Computed values

- Gd3PSe3 (R3c): PBE conventional cell volume (hexagonal axes, 42 atoms) 993.7 Å³
- Co9Al2Ga (Immm): SOGGA conventional cell volume (Z = 2) 261.6 Å³
- Pd3Se2 (R32): r2SCAN conventional cell volume (hexagonal axes, 15 atoms) 283.6 Å³, volume per atom 18.91 Å³
- Zr6In3CAs2 (Cm): r2SCAN conventional cell volume (24 atoms) 511.7 Å³
- Zr6Pd2Pt (I4/mcm): r2SCAN conventional cell volume (Z = 4) 727.2 Å³
- In3Au2P5 (P4/mmm): PET-OMat-S (machine-learned potential) conventional cell volume 216.8 Å³, number of formula units Z 1, volume per atom 21.68 Å³
- Ag2MnInF7 (Imma): PBE+U conventional cell volume (Z = 4) 691.2 Å³, volume per atom 15.71 Å³
- TiNb (I4/mmm): PET-OMAD-S (machine-learned potential) conventional cell volume 270.5 Å³, number of atoms in the cell 16
- Zr2Nb2CB3 (Cmmm): r2SCAN conventional cell volume 208.0 Å³, number of formula units Z 2
- Sr3In2Ge (Cmcm): r2SCAN conventional cell volume 808.6 Å³, number of formula units Z 4
- InBP2 (R3m): PW91 conventional cell volume (hexagonal axes) 226.7 Å³, number of formula units Z 3
- Zn6MgS6Se (R3m): r²SCAN+rVV10 conventional cell volume (hexagonal axes) 849.2 Å³, number of formula units Z 3
- AgCuNiBi (F-43m): PBEsol conventional cell volume 265.4 Å³, number of formula units Z 4, volume per atom 16.59 Å³
- Mn2Co3NiGe2 (I-42d): PBE conventional cell volume 383.0 Å³, number of atoms in the cell 32
- CaPb4Te5 (I4/m): HSE06 conventional cell volume (Z = 2) 685.4 Å³
- NbP (P-6m2): PBE conventional cell volume (2 atoms) 32.02 Å³
- U2Pd2Sn (P4/mbm): PET-OMat-S (machine-learned potential) conventional cell volume 222.7 Å³, number of atoms in the cell 10, volume per atom 22.27 Å³
- Mg2AlTaO6 (P4/mmm): LDA conventional cell volume (10 atoms) 108.8 Å³, volume per atom 10.88 Å³
- NiCuAl2 (Cmme): PET-OMat-S (machine-learned potential) conventional cell volume 204.1 Å³, number of atoms in the cell 16
- Ti2CN (R-3m): PET-OMat-S (machine-learned potential) conventional cell volume (hexagonal axes, 12 atoms) 118.8 Å³
- C (R-3m): rVV10 conventional cell volume (hexagonal axes, 12 atoms) 109.0 Å³
- half-Heusler FeTiTe: r2SCAN conventional cell volume 199.6 Å³, number of atoms in the cell 12
- La2Ni (I4/mcm): MS0 conventional cell volume (12 atoms) 314.9 Å³, volume per atom 26.24 Å³
- NH4Tl3Ge4Cl12 (P1): r²SCAN+rVV10 conventional cell volume (Z = 1) 577.0 Å³
- LuHg2 (P6/mmm): r²SCAN+rVV10 conventional cell volume (3 atoms) 66.90 Å³, volume per atom 22.30 Å³
- TiVO4 (Cmmm): PBE conventional cell volume (Z = 2) 124.6 Å³, volume per atom 10.38 Å³
- Y2ScGaN4 (I-4m2): PET-MAD-S 1.6 (machine-learned potential) conventional cell volume 204.4 Å³, number of formula units Z 2, volume per atom 12.77 Å³
- WSi4C5 (P3m1): r2SCAN conventional cell volume 108.5 Å³, number of atoms in the cell 10, volume per atom 10.85 Å³
- ThIrSi (Pnma): r2SCAN conventional cell volume (Z = 4) 232.9 Å³
- In2GaAlSb4 (P3m1): HSE06 conventional cell volume 256.4 Å³, number of atoms in the cell 8
- TaNbSb2 (C2): PBE conventional cell volume 513.8 Å³, number of formula units Z 6
- Ni2GeSi (Pmc21): RPBE conventional cell volume (8 atoms) 107.1 Å³, volume per atom 13.39 Å³